Within PET-OMat-S (machine-learned potential), ScTaO4 [Pnc2] is found to have a cell volume (12 atoms) of 143.6 Å³ and a volume per atom of 11.96 Å³.
Within DFT-PBEsol, rhombohedral LiNbO3 [R3c] is found to have a cell volume (hexagonal axes) of 315.2 Å³, a number of atoms in the cell of 30 and a volume per atom of 10.51 Å³.
Mg5Ta3N8 [R-3m] was studied in DFT-r2SCAN, where its cell volume (hexagonal axes) equals 497.3 Å³ and its number of formula units Z equals 3.
Within DFT-PBEsol, SrMn3O4 [P4/mmm] is found to have a cell volume of 103.6 Å³ and a number of atoms in the cell of 8.
Within DFT-r2SCAN, Ruddlesden-Popper Sr2TiO4 [I4/mmm] is found to have a cell volume of 190.7 Å³ and a number of atoms in the cell of 14.
Within MACE-MPA-0 (machine-learned potential), SrGeO3 [Pm-3m] is found to have a cell volume of 57.24 Å³ and a number of formula units Z of 1.
Hf2MoC2N [Imm2] was studied in MACE-MPA-0 (machine-learned potential), where its cell volume (12 atoms) equals 140.2 Å³.
BaAl2O(BO3)2 [C2] was studied in DFT-r2SCAN, where its cell volume equals 380.4 Å³ and its number of atoms in the cell equals 24.
Y4Au3Zn [P4/mmm] was studied in MACE-MPA-0 (machine-learned potential), where its cell volume (Z = 1) equals 187.1 Å³ and its volume per atom equals 23.39 Å³.
Within r²SCAN+rVV10, TlLuO2 [P-3m1] is found to have a cell volume of 131.5 Å³, a number of atoms in the cell of 8 and a volume per atom of 16.44 Å³.
K2Ga2As2O7 [Imm2] was studied in DFT-r2SCAN, where its cell volume (26 atoms) equals 467.7 Å³.
ZrTaRu2 [P4/mmm] was studied in DFT-r2SCAN, where its cell volume (Z = 1) equals 66.04 Å³ and its volume per atom equals 16.51 Å³.